Simulation summary

1. Ga$_3$NAs$_2$ in I$\bar{4}$m2, no. 119: DFT-PBEsol conventional cell volume 220.0 Å³, number of atoms in the cell 12, volume per atom 18.33 Å³
2. WN (tungsten nitride) in P6$_3$mc, no. 186: DFT-PBEsol conventional cell volume (Z = 2) 46.35 Å³, volume per atom 11.59 Å³
3. MnCrF$_5$ (manganese chromium fluoride) in C2/c, no. 15: DFT-PBE conventional cell volume 373.2 Å³, number of atoms in the cell 28, volume per atom 13.33 Å³
4. Rh3Ni2 in C2/m: DFT-r2SCAN conventional cell volume (Z = 2) 124.9 Å³, volume per atom 12.49 Å³
5. ScInYN3 in P3m1: DFT-PBE conventional cell volume (Z = 1) 78.86 Å³
6. HfZnIn$_2$ intermetallic in C2/m, no. 12: PET-MAD-S 1.6 (machine-learned potential) conventional cell volume 158.2 Å³, number of atoms in the cell 8
7. KYSe$_2$ (potassium yttrium selenide) in R$\bar{3}$m, no. 166: r²SCAN+rVV10 conventional cell volume (hexagonal axes, Z = 3) 342.7 Å³
8. Ga$_2$Se$_3$S$_2$ in Cm, no. 8: PET-OMAD-S (machine-learned potential) conventional cell volume (14 atoms) 315.0 Å³
9. KIrS$_2$ (potassium iridium sulfide) in R$\bar{3}$m, no. 166: SCAN conventional cell volume (hexagonal axes, Z = 3) 235.8 Å³, volume per atom 19.65 Å³
10. Mg2Sb2O7 in C2/m: DFT-r2SCAN conventional cell volume 299.9 Å³, number of formula units Z 2
11. CdMgZn$_2$S$_4$ (cadmium magnesium zinc sulfide) in P3m1, no. 156: DFT-PBEsol conventional cell volume 171.1 Å³, number of formula units Z 1, volume per atom 21.39 Å³
12. ZrMoIr$_6$ intermetallic in P4/mmm, no. 123: DFT-r2SCAN conventional cell volume 119.6 Å³, number of atoms in the cell 8, volume per atom 14.94 Å³
13. HfWNb2N4 in P-6m2: DFT-PBEsol conventional cell volume 84.23 Å³, number of formula units Z 1
14. GaAlBi$_2$ intermetallic in P3m1, no. 156: SCAN conventional cell volume 128.4 Å³, number of formula units Z 1
15. NbRu$_3$Al$_2$ intermetallic in Cmmm, no. 65: PET-OMat-S (machine-learned potential) conventional cell volume (12 atoms) 173.5 Å³
16. Y$_3$Pt$_8$Ga$_3$ intermetallic in Pm$\bar{3}$m, no. 221: DFT-r2SCAN conventional cell volume 266.1 Å³, number of formula units Z 1